Pr3Ni6Si2 (Im-3m), (110) slab
functional: r²SCAN
remark: on the PrNiSi side of (110), with the saddle 0.12 eV below the gas
ΔE‡_diss from NH3(g) (r²SCAN): 0.00 eV

LiLaCuGe2 (I-4m2), (112) slab
functional: r²SCAN
remark: on (112), N next to La and Li, H to Ge and La
ΔE‡_diss from NH3(g) (r²SCAN): 0.09 eV
DFT-r2SCAN reaction barrier for NH3 dissociation from the adsorbed molecular precursor: 0.95 eV
r2SCAN transition-state energy for NH3 dissociation: 0.088 eV